[r2SCAN] BiP3O9 (space group C2221): average energy of the polar longitudinal-optic modes = 48 meV
[r2SCAN] Bi3TaO7 (space group P-1): average energy of the polar longitudinal-optic modes = 57 meV
[r2SCAN] ErBi2O4Cl (space group P4/mmm): average energy of the polar longitudinal-optic modes = 48 meV
[r2SCAN+rVV10 and r2SCAN] AuGaTe (space group P21/c): average energy of the polar longitudinal-optic modes = 18 meV